First-principles data

Task: estimate the DFT (r2SCAN) result for Sr₂YCu₃O₇ [Pmmm, No. 47].
Answer: ΔE_hull 19 meV per atom, cohesive energy (E_coh) 5.10 eV atom⁻¹, total density of states (TDOS) at EF 0.18 per eV per atom, γ_band 5.6 mJ/(mol K²) and calculated density 5.83 g/cc

Q: What does DFT (r2SCAN) give for WCo₂Rh [Ama2, No. 40]?
A: The ΔE_hull is 95 meV per atom, the cohesive energy (E_coh) is 5.72 eV atom⁻¹, the total density of states (TDOS) at EF is 0.57 per eV per atom, the γ_band is 5.40 mJ/(mol K²), the calculated density is 13.41 g/cc and the ΔEf with SOC is 0.002 eV atom⁻¹.

Task: estimate the DFT (r2SCAN) result for Ba₂MgZn₃Si₄ [P4̄m2, No. 115].
Answer: ΔE_hull 53 meV per atom, cohesive energy (E_coh) 3.20 eV atom⁻¹, total density of states (TDOS) at EF 0.23 per eV per atom, γ_band 5.4 mJ/(mol K²) and calculated density 4.72 g/cc

Task: estimate the DFT (r2SCAN) result for CaEu₂Cu₂O₆ [C2/c, No. 15].
Answer: ΔE_hull 42 meV per atom, cohesive energy (E_coh) 5.11 eV atom⁻¹, total density of states (TDOS) at EF 0.37 per eV per atom, γ_band 9.7 mJ/(mol K²) and calculated density 6.81 g/cc

Task: estimate the DFT (r2SCAN) result for Zr2TaFe [P4mm].
Answer: ΔE_hull 111 meV per atom, cohesive energy (E_coh) 5.97 eV atom⁻¹, total density of states (TDOS) at EF 0.83 per eV per atom, γ_band 7.80 mJ/(mol K²), calculated density 9.35 g/cc and ΔEf with SOC 0.029 eV atom⁻¹

Q: What does DFT (r2SCAN) give for WFeIr2 [I4/mmm]?
A: The ΔE_hull is 36 meV per atom, the cohesive energy (E_coh) is 6.97 eV atom⁻¹, the total density of states (TDOS) at EF is 0.52 per eV per atom, the γ_band is 4.88 mJ/(mol K²), the calculated density is 18.43 g/cc and the ΔEf with SOC is -0.247 eV atom⁻¹.

Task: estimate the DFT (r2SCAN) result for CsCl-type ZrRh.
Answer: ΔE_hull 77 meV per atom, cohesive energy (E_coh) 6.36 eV atom⁻¹, total density of states (TDOS) at EF 0.93 per eV per atom, γ_band 4.38 mJ/(mol K²) and calculated density 9.13 g/cc

Task: estimate the DFT (r2SCAN) result for SrPdCu2Ga [Imm2].
Answer: ΔE_hull 116 meV per atom, cohesive energy (E_coh) 3.62 eV atom⁻¹, total density of states (TDOS) at EF 0.51 per eV per atom, γ_band 6.05 mJ/(mol K²) and calculated density 6.94 g/cc